DFT (r2SCAN) run on (100)-oriented orthorhombic ZrFeGe2 surface (Pbam) finished: work function Φ = 3.9 eV
DFT (r2SCAN) run on triclinic dysprosium disilicate (P-1) finished: elastic modulus c24 = -4.1 GPa, elastic modulus c25 = -7.6 GPa, elastic modulus c26 = -1.7 GPa, elastic modulus c34 = 1.9 GPa, elastic modulus c35 = -11.8 GPa, elastic modulus c36 = -1.1 GPa
DFT (PBEsol) run on CdZn4O5 (R3m), +2% biaxial strain in the (0001) plane finished: average volume per atom = 13 Å³/atom
OFR2 run on AuCd-type MoPt, +1% uniaxial strain along [001], other dimensions held finished: near-Fermi-level density of states (DOS, window half-width ≈ 0.2 eV) = 0.703 states/eV per atom, avg. Fermi velocity vF = 3.817 10⁵ m/s, strain energy per atom = 2.112 meV/atom, uniaxial stress σ (positive in tension) = 4.908 GPa